{"compound": "half-Heusler NiSiTi", "method": "r²SCAN", "volume of the conventional unit cell [Å³]": 170.2, "number of formula units Z": 4}
{"compound": "C₅H₄N₂O₃Se₂", "space_group": "P1̄, #2", "method": "rVV10", "cell volume (32 atoms) [Å³]": 375.9, "volume per atom [Å³]": 11.75}
{"compound": "In₂SSe", "space_group": "P3m1, #156", "method": "r²SCAN+D3(BJ)", "cell volume V (8 atoms) [Å³]": 223.4, "volume per atom [Å³]": 27.93}
{"compound": "Bi₄Br₃Ca₄IO₈", "space_group": "Cm, #8", "method": "GGA-PBEsol", "unit-cell volume [Å³]": 792.6, "number of formula units Z": 2, "volume per atom [Å³]": 19.82}